First-principles data

MgAu<sub>2</sub>ZnGa in P3m1, #156 by r²SCAN -> electric field gradient (EFG) V<sub>zz</sub> at magnesium nuclei 2.78 ×10²¹ V/m², EFG asymmetry parameter η at the Mg site 0.00, absolute value of the nuclear quadrupole coupling constant of magnesium 13.4 MHz, position of the highest-frequency peak in the magnesium NQR spectrum 4.02 MHz, electric field gradient (EFG) V<sub>zz</sub> at zinc nuclei -6.96 ×10²¹ V/m², EFG asymmetry parameter η at the Zn site 0.00
CsK3Zn2H8 in P-3m1 by r²SCAN shifted to the HSE06 gap -> static index of refraction (electronic only) 1.66, ε<sub>inf</sub> 2.75, real refractive index (589 nm) 1.70, long-wavelength Δn 0.032, birefringence at 589 nm 0.042, Abbe number (ν<sub>d</sub>) 21
β-K2SO4-type rubidium molybdate, gap: G0W0, wavelength: 193, period: 100, width: 30, height: 150 by Meep, on r²SCAN+U with the gap of G₀W₀@r²SCAN -> wire-grid polarizer extinction ratio at 193 nm -0.1 dB, optical transmission through the wire-grid polarizer (WGP) at 193 nm 96 %
Ag<sub>2</sub>CdGeTe<sub>2</sub>Se<sub>2</sub> in C2, #5, +0.75% biaxial strain in the (100) plane by PBEsol -> lowest ω<sub>opt</sub>(Γ) (< 0 if imaginary) 27.54 cm-1
HfTa5 in Cmmm by r²SCAN -> absorptive part of the interband relative permittivity at 0.5 eV 105, absorptive part of the interband relative permittivity at 0.75 eV 42, absorptive part of the interband relative permittivity at 1 eV 28, absorptive part of the interband relative permittivity at 1.25 eV 15, absorptive part of the interband relative permittivity at 1.5 eV 10, absorptive part of the interband relative permittivity at 2 eV 6.6
ScNi<sub>9</sub>Ge<sub>2</sub> in P4/mmm, #123 by r²SCAN -> mean Bader basin volume V<sub>Bader</sub> of Sc 9.2 Å³, mean Bader basin volume V<sub>Bader</sub> of Ni 11.5 Å³, mean Bader basin volume V<sub>Bader</sub> of Ge 12.4 Å³
amorphous Si<sub>42.86</sub>N<sub>57.14</sub> (at.%), Eu dopant on a Si site (Eu<sub>Si</sub>), mean over sites by HSE06 (remark: this method missed its lab check in oxides; a learned potential made the glass; only 1 of 6 sites gave a value) -> vertical defect level above E<sub>v</sub>, charge state -1 to 0 0.57 eV, E<sub>CBM</sub> − ε<sub>vert</sub>(-1→0) 3.57 eV
Pd<sub>5</sub>Ga<sub>4</sub>O<sub>16</sub> in C2/m, #12 by HSE06 -> calculated direct band gap 3.23 eV